First-principles data

We ran r2SCAN on orthorhombic Sc4IrPt3 intermetallic (space group Pmmm) and found that its colour parameter L* is 78, its a* (CIELAB colour) is -1, its color parameter b* is 37 and its C* (CIELAB color) is 37. We ran r2SCAN on rhombohedral Zr2VMo3 intermetallic (space group R-3m) and found that its colour parameter L* is 84, its a* (CIELAB colour) is -1, its color parameter b* is 3 and its C* (CIELAB color) is 3.